When TaIr3 (space group R-3m) is calculated with PBEsol, the conventional cell volume (hexagonal axes, 36 atoms) is 527.2 Å³.
When Hg<sub>2</sub>MgCd<sub>5</sub>Te<sub>8</sub> (space group Pm, no. 6) is calculated with PET-OMat-S (machine-learned potential), the unit cell volume is 580.2 Å³, the number of atoms in the cell is 16 and the volume per atom is 36.26 Å³.
We ran HSEsol on Heusler MnCo2Sb (space group Fm-3m) and found that its unit cell volume (16 atoms) is 207.6 Å³.
We ran r2SCAN on MgZr<sub>2</sub>Ta<sub>3</sub>C<sub>6</sub> (space group C2/m, no. 12) and found that its conventional cell volume is 283.2 Å³ and its number of atoms in the cell is 24.
We ran rVV10 on Pd<sub>3</sub>SeS<sub>5</sub> (space group P3m1, no. 156) and found that its unit cell volume is 168.4 Å³, its number of atoms in the cell is 9 and its volume per atom is 18.71 Å³.
When InGa<sub>2</sub>AlSb<sub>4</sub> (space group Amm2, no. 38) is calculated with PBEsol, the volume of the unit cell is 482.6 Å³ and the number of formula units Z is 2.
We ran r2SCAN on ScZrCd<sub>6</sub> (space group P-6m2, no. 187) and found that its volume of the conventional unit cell is 167.7 Å³ and its number of atoms in the cell is 8.
We ran r²SCAN+rVV10 on TlBa2BiS5 (space group Cmc21) and found that its cell volume is 984.2 Å³ and its number of formula units Z is 4.
We ran HSE06 on KCaVO<sub>4</sub> (space group P-1, no. 2) and found that its volume of the unit cell is 525.3 Å³ and its number of atoms in the cell is 28.
When FeRh<sub>4</sub>Si<sub>2</sub> (space group R-3m, no. 166) is calculated with PBEsol, the unit cell volume (hexagonal axes, Z = 3) is 282.6 Å³.
When Cs<sub>2</sub>Hg<sub>3</sub>S<sub>4</sub> (space group Ibam, no. 72) is calculated with rev-vdW-DF2, the unit cell volume is 1062 Å³ and the number of formula units Z is 4.
When Zr2InC MAX phase (space group P63/mmc) is calculated with rVV10, the unit-cell volume is 150.4 Å³ and the number of atoms in the cell is 8.
When Ba<sub>2</sub>ZrSnO<sub>6</sub> (space group P4/mmm, no. 123) is calculated with PW91, the unit cell volume (Z = 1) is 149.7 Å³.
When B1 CsCl is calculated with PBEsol, the volume of the conventional unit cell (Z = 4) is 327.0 Å³.
We ran PBE on KRbAl2Ge2O8 (space group P3) and found that its conventional cell volume (14 atoms) is 228.5 Å³.
We ran MACE-MPA-0 (machine-learned potential) on Ag<sub>4</sub>SO (space group P-43m, no. 215) and found that its unit cell volume (6 atoms) is 135.3 Å³ and its volume per atom is 22.55 Å³.
We ran HSE06 on NaCd<sub>2</sub>AlSe<sub>3</sub>S (space group Cm, no. 8) and found that its volume of the unit cell is 429.2 Å³ and its number of atoms in the cell is 16.
We ran PBE on Zn2HfSiO6 (space group R3) and found that its conventional cell volume (hexagonal axes, Z = 3) is 314.8 Å³.
We ran PET-OMat-S (machine-learned potential) on orthorhombic NiSi (space group Pnma, no. 62) and found that its cell volume is 96.95 Å³, its number of formula units Z is 4 and its volume per atom is 12.12 Å³.
When Ga3AsS3 (space group Pmn21) is calculated with r²SCAN+rVV10, the unit cell volume is 302.1 Å³, the number of formula units Z is 2 and the volume per atom is 21.58 Å³.
We ran PBE on PbPdF<sub>6</sub> (space group R-3, no. 148) and found that its volume of the conventional unit cell (hexagonal axes) is 394.6 Å³ and its number of atoms in the cell is 24.
When Cs<sub>2</sub>Sr(N<sub>3</sub>)<sub>4</sub> (space group Cmcm, no. 63) is calculated with r2SCAN, the unit cell volume is 2179 Å³, the number of atoms in the cell is 120 and the volume per atom is 18.16 Å³.
We ran r²SCAN+U on MgFe<sub>2</sub>PdO<sub>6</sub> (space group R3, no. 146) and found that its cell volume (hexagonal axes, Z = 3) is 309.3 Å³.
We ran PBEsol on Pt<sub>3</sub>Zn<sub>2</sub> (space group R-3m, no. 166) and found that its volume of the unit cell (hexagonal axes, Z = 3) is 215.8 Å³.